When Ca3SnO2 (P63/mmc) is calculated with r2SCAN, the unit cell volume is 220.8 Å³ and the number of formula units Z is 2.

When CsN$_{8}$Sc$_{3}$Zr$_{4}$ (P3m1, trigonal) is calculated with r2SCAN, the unit cell volume (16 atoms) is 209.4 Å³.

We ran r2SCAN on Ba$_{4}$Hf$_{3}$Nb$_{4}$O$_{15}$ (P4/mmm, tetragonal) and found that its unit cell volume is 363.0 Å³ and its number of atoms in the cell is 26.

We ran PET-OMAD-S (machine-learned potential) on NSr$_{2}$ (R$\bar{3}$m, rhombohedral) and found that its unit cell volume (hexagonal axes, 9 atoms) is 274.8 Å³.

When hcp Zn is calculated with HSE06, the unit cell volume (2 atoms) is 30.62 Å³.

When CuI (C2/m, monoclinic) is calculated with vdW-DF-cx, the unit cell volume (Z = 12) is 646.6 Å³.

When zinc-blende Sn$_{0.5}$Ge$_{0.5}$ is calculated with PBEsol, the unit cell volume (8 atoms) is 228.6 Å³ and the volume per atom is 28.58 Å³.

When HfTa3 (Fm-3m) is calculated with SevenNet-l3i5 (machine-learned potential), the unit cell volume (16 atoms) is 306.6 Å³.

When Mg$_{2}$SSe$_{4}$Zn$_{3}$ (Cm, monoclinic) is calculated with CAM-B3LYP, the unit cell volume (20 atoms) is 473.4 Å³.

When Hg$_{2}$Na$_{5}$ (Ibam, orthorhombic) is calculated with PBE, the unit cell volume is 843.9 Å³, the number of formula units Z is 4 and the volume per atom is 30.14 Å³.

We ran r2SCAN+rVV10 on FeScAlCrTe6 (P-1) and found that its unit cell volume is 1205 Å³ and its number of atoms in the cell is 40.

We ran MACE-MPA-0 (machine-learned potential) on CoMnO$_{3}$ (R3, rhombohedral) and found that its unit cell volume (hexagonal axes, 30 atoms) is 311.1 Å³.